Calculated properties

Crystal  Symmetry  Case  Functional  Result
IrAg7  Fm-3m  -  LDA  mean atomic volume 15.8 Å³/atom
PbTi2O6  C2/m  element: O, face: (0 0 1)  r2SCAN  O vacancy formation energy E_vac at the surface 1.28 eV